GdPdSn (space group P-62m, hexagonal)
functional: HISS
remark: other calculations of this phase find no net moment
magnetic moment per formula unit: 7.23 μB

AlSiCN (space group R3m, rhombohedral)
functional: r2SCAN
magnetic moment per formula unit: 0.00 μB